First-principles data

With r2SCAN meta-GGA, we obtain for Sc6ZrTe9 (space group P-31m) (wavelength: 633, thickness: 10) a mean absorption of a small sphere in water from 400 to 700 nm of 10.3 μm² per μm³, a mean absorption of a small sphere in water from 700 to 1350 nm of 13.7 μm² per μm³ and a mean ε2 of the transitions between bands from 800 to 2500 nm of 7.6.
With r2SCAN+rVV10, we obtain for PbBi4Sb4Se (space group I4) a mean absorption of a small sphere in water from 400 to 700 nm of 6.2 μm² per μm³.